Computed values

We ran r2SCAN on the nickel zinc silicide Ni8ZnSi2 (space group Immm) and found that its reflectivity (450 nm) is 54 %, its reflectivity (550 nm) is 63 %, its reflectivity (633 nm) is 67 % and its reflectivity (650 nm) is 67 %. When the dysprosium iron silicide DyFe2Si2 (space group I4/mmm) is calculated with r2SCAN (remark: metallic, and in good metals electrons carry most of the heat), the bulk-to-shear modulus ratio is 1.83, the longitudinal sound velocity is 5.70 km s⁻¹, the shear wave velocity is 3.20 km s⁻¹, the mean sound speed is 3.56 km s⁻¹, the ΘD is 425 K and the minimum lattice thermal conductivity is 1.1 W m⁻¹ K⁻¹. We ran r2SCAN on the calcium indium germanide Ca4In3Ge (space group Pmm2) and found that its density of states at the Fermi level is 0.48 per eV per atom. We ran r2SCAN+rVV10 on the potassium thallium lanthanum sulfide K4TlLa3S8 (space group R-3m) and found that its ΔE(VB1–VB2) is 0.00 eV.